| compound | space group | theory | result |
|---|---|---|---|
| Al12Mn3V2Dy2 | R-3m, rhombohedral | GGA-PBE | conventional cell volume (hexagonal axes, Z = 3) 910.3 Å³; volume per atom 15.97 Å³ |
| Zn(SH)Br | P63mc | r2SCAN+rVV10 | conventional cell volume (Z = 2) 147.8 Å³; volume per atom 18.47 Å³ |
| stannite SnZnCu2Se4 | - | r²SCAN | conventional cell volume 369.8 Å³; number of atoms in the cell 16; volume per atom 23.11 Å³ |
| low cristobalite (SiO2) | - | SevenNet-l3i5 (machine-learned potential) | conventional cell volume (12 atoms) 184.9 Å³; volume per atom 15.41 Å³ |
| Pb2TeSe | P4/mmm | PET-OMAD-S (machine-learned potential) | conventional cell volume 124.5 Å³; number of formula units Z 1 |
| TaCu16Gd7O32 | P2, monoclinic | r2SCAN+U | conventional cell volume 614.3 Å³; number of formula units Z 1; volume per atom 10.97 Å³ |
| In2BaH2 | P-3m1, trigonal | PBEsol+D3(BJ) | conventional cell volume (Z = 1) 95.02 Å³; volume per atom 19.00 Å³ |
| Zn3Cr | Cmcm, orthorhombic | r²SCAN | conventional cell volume (16 atoms) 227.0 Å³ |